{"compound": "Ru (0001) on baddeleyite-structured ZrO₂ (111)", "method": "r2SCAN+rVV10", "remark": "this method failed a lab check: a work of adhesion's change between two substrates", "interfacial cleavage energy [J m-2]": 1.50, "adhesion work (no more than twice the surface energy of the metal) [J m-2]": 1.50, "angle of contact [degrees]": 123}
{"compound": "PrOBr (001) [P4/nmm]/Lu₂O₃ (110) [Ia3̄] interface", "method": "r2SCAN+rVV10", "work of separation (WoS) [J m-2]": 0.32, "shortest nearest-neighbor distance across the interface [Å]": 3.05, "interface dipole [eV]": -0.06}
{"compound": "I4/mmm Bi2O2Se(103) on Ibam SiSe2(110)", "method": "r2SCAN+rVV10", "work of separation (WoS) [J m-2]": 0.24, "shortest nearest-neighbor distance across the interface [Å]": 2.80}
{"compound": "Fe (110) on tetragonal zirconia-structured ZrO₂ (001)", "method": "r2SCAN+rVV10", "remark": "this method failed a lab check: a work of adhesion's change between two substrates", "interfacial cleavage energy [J m-2]": 1.82, "adhesion work (no more than twice the surface energy of the metal) [J m-2]": 1.82, "angle of contact [degrees]": 111, "measured": "Fe on ZrO2: work of adhesion 1.37 J/m² (liquid metal, in Ar + H2, sessile drop contact angle)"}
{"compound": "Pd (111) [Fm3̄m]/V₂O₅ (001) [P2₁/m] interface", "method": "r2SCAN+rVV10", "remark": "this method failed a lab check: work of separation", "work of separation (WoS) [J m-2]": 0.86}
{"compound": "NaF (100) [Fm3̄m]/ScAuSn (100) [F4̄3m] interface", "method": "r2SCAN+rVV10", "work of separation (WoS) [J m-2]": 0.67, "shortest nearest-neighbor distance across the interface [Å]": 2.15, "interface dipole [eV]": -3.13}
{"compound": "La₂Si₂O₇ (011) [P2₁/c]/SiC (110) [F4̄3m] interface", "method": "r2SCAN+rVV10", "work of separation (WoS) [J m-2]": 1.13, "shortest nearest-neighbor distance across the interface [Å]": 1.64, "interface dipole [eV]": -2.91}
{"compound": "Sb₂Se₃ (100) [Pnma]/Ga₂AsP (100) [P4̄m2] [zincblende (110)] interface", "method": "r2SCAN+rVV10", "work of separation (WoS) [J m-2]": 0.390, "shortest nearest-neighbor distance across the interface [Å]": 2.61, "interface dipole [eV]": -0.649}
{"compound": "Cd (0001) on LiTaO₃ (101̄0)", "method": "r2SCAN+rVV10", "remark": "this method failed a lab check: a work of adhesion's change between two substrates", "interfacial cleavage energy [J m-2]": 0.330, "adhesion work (no more than twice the surface energy of the metal) [J m-2]": 0.331, "angle of contact [degrees]": 106}
{"compound": "Fd-3m Ge(100) on I4/mmm Ba2SnO4(001)", "method": "r2SCAN+rVV10", "work of separation (WoS) [J m-2]": 1.43, "shortest nearest-neighbor distance across the interface [Å]": 2.00, "interface dipole [eV]": 3.65}
{"compound": "AlN (101̄0) [P6₃mc]/CaSc₂O₄ (101) [Pnma] interface", "method": "r2SCAN+rVV10", "work of separation (WoS) [J m-2]": 2.00, "shortest nearest-neighbor distance across the interface [Å]": 1.82, "interface dipole [eV]": 1.34}
{"compound": "CrSb (101̄0) [P6₃/mmc]/Zr₅Ge₃ (101̄0) [P6₃/mcm] interface", "method": "r2SCAN+rVV10", "work of separation (WoS) [J m-2]": 2.79, "shortest nearest-neighbor distance across the interface [Å]": 2.78, "work function difference (film minus the substrate) [eV]": 1.49}
{"compound": "Pnma ScAlO3(001) on P42/nmc HfO2(100)", "method": "r2SCAN+rVV10", "work of separation (WoS) [J m-2]": 2.22, "shortest nearest-neighbor distance across the interface [Å]": 2.05, "interface dipole [eV]": 0.949}
{"compound": "P63mc ZnO(10-10) on I41/amd GdVO4(110)", "method": "r2SCAN+rVV10", "work of separation (WoS) [J m-2]": 0.980, "shortest nearest-neighbor distance across the interface [Å]": 1.98, "interface dipole [eV]": -0.734}
{"compound": "P42/mnm RuO2(101) on Pnma TaVO5(100)", "method": "r2SCAN+rVV10", "remark": "this method failed a lab check: work of separation", "work of separation (WoS) [J m-2]": 0.43}
{"compound": "Y₂Si₂O₇ (010) [C2/m]/InSb (110) [F4̄3m] interface", "method": "r2SCAN+rVV10", "work of separation (WoS) [J m-2]": 0.55, "shortest nearest-neighbor distance across the interface [Å]": 2.17, "interface dipole [eV]": -1.88}
{"compound": "Pm-3m ScAl3(111) on Fd-3m MgCu2(111)", "method": "r2SCAN+rVV10", "work of separation (WoS) [J m-2]": 3.24, "shortest nearest-neighbor distance across the interface [Å]": 2.49, "work function difference (film minus the substrate) [eV]": -0.11}
{"compound": "MgF₂ (100) [P4₂/mnm]/YTaO₄ (010) [P2/c] interface", "method": "r2SCAN+rVV10", "work of separation (WoS) [J m-2]": 1.36, "shortest nearest-neighbor distance across the interface [Å]": 2.09, "interface dipole [eV]": 0.619}
{"compound": "Y₂BiO₂ (001) [I4/mmm]/SiGe (110) [F4̄3m] interface", "method": "r2SCAN+rVV10", "remark": "this method failed a lab check: work of separation", "work of separation (WoS) [J m-2]": 2.61}
{"compound": "BaMoO₃ (110) [Pm3̄m]/BiScO₃ (010) [Cc] interface", "method": "r2SCAN+rVV10", "remark": "this method failed a lab check: work of separation", "work of separation (WoS) [J m-2]": 2.67}
{"compound": "Tl (0001) on ZrC (001)", "method": "r2SCAN+rVV10", "interfacial cleavage energy [J m-2]": 1.17, "adhesion work (no more than twice the surface energy of the metal) [J m-2]": 0.938, "angle of contact [degrees]": 0, "interface spacing [Å]": 2.66}
{"compound": "P6/mmm CoSn(10-10) on Fm-3m BaSe(100)", "method": "r2SCAN+rVV10", "remark": "this method failed a lab check: work of separation", "work of separation (WoS) [J m-2]": 0.78}
{"compound": "P4132 Ta3Al2C(100) on I4/mmm SrO2(001)", "method": "r2SCAN+rVV10", "remark": "this method failed a lab check: work of separation", "work of separation (WoS) [J m-2]": 6.86}
{"compound": "NaI (100) [Fm3̄m]/Ca₂V₂O₇ (101) [P1̄] interface", "method": "r2SCAN+rVV10", "work of separation (WoS) [J m-2]": 0.318, "shortest nearest-neighbor distance across the interface [Å]": 2.29, "interface dipole [eV]": 0.428}